Computed values

According to hybrid DFT (HSE06), ordered Cs$_{1.5}$Rb$_{0.5}$Se (space group Fmmm) has a unit cell volume of 2341 Å³, a number of atoms in the cell of 48 and a volume per atom of 48.76 Å³.

At the r2SCAN+rVV10 level, La24AcAs23 (space group I422) shows a unit cell volume of 2566 Å³ and a number of atoms in the cell of 96.